Calculated properties

We ran r2SCAN+rVV10 on BaSe4SnSr2 [#74] and found that its electron mass (along a) is 0.20 m_e, its electron mass (along b) is 0.47 m_e and its electron mass (along c) is 0.76 m_e.

We ran TM on SiW2 [#162] and found that its volume is 17 Å³ per atom.

We ran HSE06 + spin-orbit coupling on holes in tetrapotassium orthosilicate [#14] (remark: The holes are so heavy that they may hop rather than move in bands, which the calculation assumes) and found that its highest power factor over relaxation time (300 K) is 3.7 ×10¹⁰ W/(m K² s), its highest power factor over relaxation time (600 K) is 3.2 ×10¹⁰ W/(m K² s) and its highest power factor over relaxation time (900 K) is 2.6 ×10¹⁰ W/(m K² s).

When CaIn2Te4 [#97] is calculated with r2SCAN+rVV10, the bulk modulus is 29 GPa.

When Sr2MnFeO6 [Fm-3m] is calculated with r2SCAN+U, the volume is 11 Å³ per atom.

When HgSe4SiSr [#40] is calculated with r2SCAN, the binding energy of a hydrogen-like donor is 126.3 meV, the orbital radius of a hydrogen-like donor is 4.4 Å and the static permittivity that screens a point charge is 13.7.

We ran r2SCAN on Mg6SSe5 [#12] and found that its volume is 20 Å³ per atom.

We ran r2SCAN+U on K4PdPu3O12 [Im-3m] and found that its energy above hull is 69 meV/atom and its density is 6.65 g/cm³.

We ran r2SCAN with hybrid band edges on the 4H-SiC/amorphous Al0.9Sr0.1O1.45 interface (remark: a learned potential made the glass; this method failed a lab check: barrier for electrons) and found that its electron barrier is 0.555 eV.

We ran r2SCAN on LaN5Zr3 [#8] and found that its volume is 14 Å³ per atom.

We ran r2SCAN+rVV10 on C10H8Hg2N6S4 [C2/c] and found that its mean electron mass is 2.30 electron masses.

We ran HSE06 on PbMg3Se2Te2 [Amm2] and found that its calculated band gap is 2.4 eV.

We ran r2SCAN+rVV10 on Ga2SnSb [I-42d] and found that its energy of formation is 0.0 eV per atom.

We ran r2SCAN on Cu2MnS2Se2Sn [#5] (300 K) and found that its lattice thermal conductivity within one 100 nm grain (a) is 2.0 W/(m K), its lattice thermal conductivity within one 100 nm grain (b) is 2.2 W/(m K) and its lattice thermal conductivity within one 100 nm grain (c) is 2.2 W/(m K).

When Ce3In11Pt [#123] is calculated with r2SCAN, the density is 8.29 g/cm³.

When GdLuSb2 [#166] is calculated with r2SCAN+rVV10, the nearest neighbours (Lu–Sb) is 3.04 Å and the nearest neighbours (Gd–Sb) is 3.10 Å.

When CaZn2 [Imma] is calculated with r2SCAN+D4, the energy of formation is -0.3 eV per atom. Experiment gives it a formation enthalpy of -22.5 kcal/mol (298 K).

When Al13Mn2 [#2] is calculated with r2SCAN, the field gradient Vzz (Mn) is -1.07 ×10²¹ V/m², the field gradient's asymmetry (Mn) is 0.71, the quadrupole coupling size (Mn) is 8.56 MHz and the highest NQR line (Mn) is 2.38 MHz.

When the dilute C_N defect in niobium(III) nitride [#225] is calculated with r2SCAN (remark: with a chemical potential of -1.78 eV for the replaced atom), the heat of solution from its element is -1.03 eV.

We ran PBEsol on Fe2Ru4InGa [P4/mmm] and found that its energy of formation is 0.1 eV per atom.

We ran r2SCAN with HSE06 band edges on the H_i defect in BeO4Zn3 [#31] (growth conditions giving the lowest defect formation energy) and found that its formation energy with Fermi level in mid gap is 0.89 eV.

We ran r2SCAN on AsInLi [#164] and found that its hole mass (in the ab plane) is 0.94 m_e and its hole mass (along c) is 0.057 m_e.

When CdCs2F6Li [#139] is calculated with r2SCAN, the lowest optical phonon at the zone centre (negative if imaginary) is 79.62 cm⁻¹.

When Br8Li2NpSn [#2] is calculated with r2SCAN+rVV10, the hole mass (at 5° from c) is 0.51 m_e, the hole mass (at 12° from [1−10]) is 2.3 m_e and the hole mass (at 8° from [110]) is 10 m_e.